1. CuPd2Al (Fm-3m, No. 225): DFT-HSE06 cell volume (16 atoms) 219.2 Å³, volume per atom 13.70 Å³
2. RbMgBi (P4/nmm): DFT-HSE06 cell volume 216.4 Å³, number of formula units Z 2
3. ZnNi3 (Pm-3m, No. 221): DFT-r2SCAN cell volume 44.08 Å³, number of formula units Z 1
4. monoclinic CoGe (C2/m): PET-OMat-S (machine-learned potential) cell volume 214.3 Å³, number of formula units Z 8